ScNaF4 in P4/mmm by HSE06+BSE → E_b^exc of the direct-exciton ground state 2.465 eV, lowest bright exciton energy 6.078 eV, refractive index at λ = 589 nm from the Bethe–Salpeter equation 1.586; vs experiment: ScNaF4 (hexagonal): refractive index = 1.431 (at 589 nm, in the basal plane)
magnesium lutetium hafnium oxide (MgLu2HfO6) in No. 148 by GGA-PBEsol → average volume per atom 12 Å³ per atom
Ca-Sc compound CaSc in No. 129 by r²SCAN → imaginary part of the dielectric constant due to interband transitions at 3 eV 4.4, imaginary part of the dielectric constant due to interband transitions at 5 eV 3.0
CoSb2O3At2 in No. 2 by r²SCAN+rVV10 → net spin moment 0.0 μB per atom